r2SCAN with HSE06 band edges predicts that an O interstitial (O$_\text{i}$) in monoclinic LaO$_{4}$V has a (+2/+1) defect level above the top of the valence band of 0.79 eV, a (+2/+1) defect level below the bottom of the conduction band of 4.36 eV, a (+1/0) defect level above the top of the valence band of 0.92 eV, a donor ionization energy (+1/0) of 4.23 eV, a (0/−2) defect level above the top of the valence band of 2.99 eV and a (0/−2) defect level below the bottom of the conduction band of 2.16 eV.

r2SCAN+U predicts that BaCrO$_{3}$ [C222$_{1}$] has a CBM effective mass of 39.00 m₀.

r2SCAN shifted to the HSE06 gap gives ordered Sr$_{0.5}$Ca$_{0.5}$S$_{3}$ [C2] an index of refraction along b at a wavelength of 589 nm of 2.40, a RI at 589 nm (24° from the c axis) of 2.40 and a principal refractive index at 589 nm (23° from a) of 2.49.

r2SCAN+rVV10 gives ordered Rb$_{0.5}$Li$_{0.5}$HgCl$_{3}$ [R$\bar{3}$] a CBM effective mass of 0.66 m₀.

r2SCAN+rVV10 shifted to the HSE06 gap predicts that AgAlLa$_{2}$Se$_{5}$ [Cmc2$_{1}$] has a refractive index n (λ → ∞) of 2.80, an ion-clamped dielectric constant of 7.86, an optical constant n at 589 nm of 3.16, a double refraction at long wavelengths of 0.020, a birefringence Δn at 589 nm of 0.096 and a direct absorption edge (α = 1 μm⁻¹) of 1.98 eV.

r2SCAN meta-GGA gives double perovskite Ba$_{2}$EuNbO$_{6}$ [Fm$\bar{3}$m] an EFG V$_{zz}$ (Ba) of -0.43 ×10²¹ V/m², a Ba-site field-gradient asymmetry parameter of 0.00, a magnitude of the Ba quadrupole coupling constant of 2.45 MHz, a frequency of the uppermost Ba NQR line of 1.22 MHz, an EFG V$_{zz}$ (Nb) of -0.55 ×10²¹ V/m² and a Nb-site field-gradient asymmetry parameter of 0.00.

r2SCAN meta-GGA gives Ag$_{2}$CrO$_{4}$ [Fd$\bar{3}$m] a single-crystal elastic constant C11 of 112 GPa, a single-crystal elastic constant C12 of 86.3 GPa and a single-crystal elastic constant C44 of 16.5 GPa.

r2SCAN meta-GGA predicts that O$_{6}$RhTeY [P$\bar{3}$1c] (300 K) has a frequency at which the normalised accumulated lattice thermal conductivity reaches 50% of 74 1/cm and a frequency at which the normalised accumulated lattice thermal conductivity reaches 90% of 177 1/cm.

HISS predicts that HfTiSi [P4/nmm] (+0.8% uniaxial strain along [110]) has an average DOS within approximately ±0.2 eV of the Fermi level of 0.553 states/eV per atom, a strain energy of 0.383 meV per atom and a σ (uniaxial, tension positive) of 1.061 GPa.

r2SCAN with HSE06 band edges predicts that a ZrW$_{2}$ contact on c-BN (110) (remark: this method failed its lab check) has an n-type SBH of 3.07 eV and a p-type SBH of 2.71 eV.

r2SCAN meta-GGA predicts that L10 FePd [P4/mmm] has a single-crystal elastic constant C11 of 313 GPa, a single-crystal elastic constant C12 of 77.1 GPa, a single-crystal elastic constant C13 of 140 GPa, a single-crystal elastic constant C33 of 270 GPa, a single-crystal elastic constant C44 of 91.2 GPa and a single-crystal elastic constant C66 of 35.2 GPa.

r2SCAN meta-GGA predicts that AgGe$_{3}$Y$_{2}$ [Fmmm] has an intraband plasma frequency of 2.77 eV, a square root of the mean-square Fermi velocity of 4.93 ×10⁵ m/s, a ρ$_{0λ}$ product of 34.0 ×10⁻¹⁶ Ω m², a plasma frequency along the direction where it is lowest of 2.57 eV, a maximum Drude plasma frequency of 3.09 eV and a resistivity–mean free path product along the best axis of 29.2 ×10⁻¹⁶ Ω m².

r2SCAN+rVV10 gives Sc$_{2}$Te$_{3}$ [C2/m] a magnetic moment per atom of 0.0 Bohr magnetons per atom.

DFT (PBEsol) predicts that CdCu$_{2}$SeSnTe$_{3}$ [Cm] (uniaxial [010] strain of +3%) has a frequency of the lowest Γ-point optical mode (negative values denote imaginary frequencies) of 41.77 1/cm.

r2SCAN+rVV10 with HSE06 band edges predicts that a substitutional La impurity at the Ba site (LaBa) in Ba$_{4}$Sb$_{4}$Ti [P4$_{2}$/nmc] (under the most favorable growth conditions for the defect) has a defect formation energy with E$_{F}$ halfway between the VBM and CBM of 0.58 eV.

r2SCAN meta-GGA predicts that NaO$_{8}$Ta$_{3}$ [Ibam] has a ⟨V$_{Bader}$⟩(Na) of 8.7 Å^3, a ⟨V$_{Bader}$⟩(Ta) of 8.8 Å^3 and a ⟨V$_{Bader}$⟩(O) of 12.2 Å^3.